Simulation summary

Within r2SCAN, ScCoGe in P-62m (transition: Curie) is found to have a magnetic disordering energy of 45 meV per spin, a fraction of the local moment magnitude retained in the spin-disordered state of 96 % and a pressure change on spin disordering of -0.5 GPa.